Calculated properties

Q: What does r²SCAN give for Zn$_{3}$Ga$_{2}$(SeO$_{3}$)$_{6}$ (space group P2$_{1}$/c)?
A: The m$_{h}$* (15° from c*) is 2.6 m_e, the hole mass 15° off the a-axis is 7.1 m_e and the m$_{h}$* along b is 7.5 m_e.

Q: What does r²SCAN give for BaGaSn$_{2}$ (space group P2$_{1}$/m)?
A: The average Bader charge of Ba is 1.26 e, the average Bader charge of Ga is -0.26 e and the average Bader charge of Sn is -0.50 e.

Task: estimate the HSE result for NbCu$_{7}$ (space group Fm$\bar{3}$m) (remark: doubtful).
Answer: isotropic aggregate V$_{P}$ 4.574 km/s, transverse acoustic velocity v$_{T}$ in polycrystalline form 2.195 km/s and Debye temperature Θ$_{D}$ from the average sound velocity 311.3 K

Q: What does HSE give for Sr$_{4}$PtO$_{6}$(10$\bar{1}$1) surface (space group R$\bar{3}$c) (terminated by Sr over O, from the bulk band edges)?
A: The surface EA is 0.7 eV.

Task: estimate the r²SCAN + SOC result for free holes in CsBrF$_{6}$ (space group R$\bar{3}$) (remark: The holes are so heavy that they may hop rather than move in bands, which the calculation assumes).
Answer: largest ratio of power factor to scattering time at 300 K 8.3 ×10¹⁰ W/(m K² s), largest ratio of power factor to scattering time at 600 K 6.3 ×10¹⁰ W/(m K² s) and largest ratio of power factor to scattering time at 900 K 4.8 ×10¹⁰ W/(m K² s)

Task: estimate the r²SCAN+rVV10 result for alpha-K$_{2}$Te$_{2}$.
Answer: NN Te–Te separation 2.80 Å and NN K–Te separation 3.51 Å

Task: estimate the r²SCAN result for Ni3Al4 (space group Ia-3d).
Answer: volume 13 Å³ per atom

Q: What does r²SCAN give for V$_{2}$CH$_{2}$ (space group P$\bar{3}$m1)?
A: The shear modulus is 141 GPa and the modulus of elasticity in tension is 351 GPa.